Calculated properties

Calculations on LaRu2Al2B [P4/mmm, #123] with r2SCAN yield a unit cell volume (6 atoms) of 100.8 Å³ and a volume per atom of 16.79 Å³.

With r2SCAN, we obtain for RbLi2Re3O12 [R-3, #148] a unit cell volume (hexagonal axes) of 1836 Å³, a number of atoms in the cell of 108 and a volume per atom of 17.00 Å³.

With PBEsol, we obtain for MnGe4Se5 [I4] (remark: not the ground state) a unit cell volume of 420.7 Å³ and a number of atoms in the cell of 20.

With r²SCAN+U, we obtain for Ba2MgCrO6 [Fm-3m] a unit cell volume (Z = 4) of 499.6 Å³.

With SCAN, we obtain for BaAuBi [P63/mmc, #194] a unit cell volume of 194.4 Å³ and a number of atoms in the cell of 6.

With r2SCAN, we obtain for Ba2Fe3IrAs4 [P4/nmm] a unit cell volume of 428.0 Å³ and a number of atoms in the cell of 20.

Calculations on c-Zr3N4 [I-43d, #220] with r²SCAN+D3(BJ) yield a unit cell volume (28 atoms) of 306.9 Å³.

Calculations on Nb3Ir [Pm-3n] with revTPSS yield a unit cell volume (8 atoms) of 134.5 Å³ and a volume per atom of 16.81 Å³.

Calculations on δ-AuSn with WC yield a unit cell volume of 90.99 Å³, a number of formula units Z of 2 and a volume per atom of 22.75 Å³.

With PBEsol, we obtain for Ba2Mn2AlIn5 [I4/mmm] (remark: not the ground state) a unit cell volume (20 atoms) of 506.3 Å³ and a volume per atom of 25.31 Å³.

With LDA, we obtain for KLiHgF6 [P312, #149] a unit cell volume of 133.0 Å³, a number of formula units Z of 1 and a volume per atom of 14.78 Å³.

With PBEsol, we obtain for Al2HfVN4 [R3m, #160] a unit cell volume (hexagonal axes, Z = 3) of 220.9 Å³.

Calculations on SrBi2Te4 [R-3m, #166] with HSE06+D3 yield a unit cell volume (hexagonal axes) of 713.0 Å³, a number of formula units Z of 3 and a volume per atom of 33.95 Å³.

With r²SCAN+rVV10, we obtain for In4Se5S [C2/m, #12] a unit cell volume of 502.4 Å³, a number of formula units Z of 2 and a volume per atom of 25.12 Å³.

With LDA, we obtain for CsSrSb [P4/nmm] a unit cell volume of 262.3 Å³ and a number of atoms in the cell of 6.

With HSE06, we obtain for NaAlSiSe4 [I-4, #82] a unit cell volume (14 atoms) of 385.4 Å³.

Calculations on LaCu4Sn2 [I4/mcm, #140] with vdW-DF3-opt1 yield a unit cell volume of 502.3 Å³, a number of formula units Z of 4 and a volume per atom of 17.94 Å³.

With r²SCAN+rVV10, we obtain for ReC2O2I2 [R-3] a unit cell volume (hexagonal axes) of 1496 Å³ and a number of atoms in the cell of 63.

With r²SCAN+rVV10, we obtain for NbXe8I7F56 [I4] a unit cell volume of 2412 Å³ and a number of atoms in the cell of 144.

With LDA, we obtain for In3AlP3As [Amm2, #38] a unit cell volume of 387.2 Å³ and a number of atoms in the cell of 16.

Calculations on SrIrSiN [P4/nmm, #129] with r2SCAN yield a unit cell volume (8 atoms) of 135.6 Å³.

Calculations on KAcTc2O6 [P4/mmm, #123] with r²SCAN+rVV10 yield a unit cell volume (Z = 1) of 126.0 Å³.

With r2SCAN, we obtain for CmTaO4 [C2/c, #15] a unit cell volume (24 atoms) of 314.6 Å³ and a volume per atom of 13.11 Å³.

Calculations on MgYZn2Pb [I-4m2, #119] with HSE06 yield a unit cell volume of 219.1 Å³ and a number of formula units Z of 2.

Calculations on K2Zn2O3 [P21/c] with PBEsol yield a unit cell volume of 207.1 Å³ and a number of formula units Z of 2.

With SevenNet-0+D3(BJ) (machine-learned potential), we obtain for monoclinic Cu2GeS3 [Cc] a unit cell volume (Z = 4) of 431.6 Å³.

With r2SCAN, we obtain for Th3CuSb6 [P4/nmm, #129] a unit cell volume (20 atoms) of 551.2 Å³.

Calculations on V6AlGe [Pm-3, #200] with r2SCAN yield a unit cell volume (Z = 1) of 107.8 Å³ and a volume per atom of 13.47 Å³.

Calculations on brucite MgH2O2 [P-3m1] with PBE+D3(BJ) yield a unit cell volume (5 atoms) of 39.42 Å³.

With r2SCAN, we obtain for Fe21Al2B6 [Fm-3m, #225] a unit cell volume (Z = 4) of 1217 Å³ and a volume per atom of 10.49 Å³.

Calculations on In3Ga3SSe5 [Cm, #8] with r²SCAN+rVV10 yield a unit cell volume of 638.9 Å³ and a number of formula units Z of 2.

Calculations on W3ReC4 [Pmm2, #25] with r2SCAN yield a unit cell volume (8 atoms) of 82.24 Å³.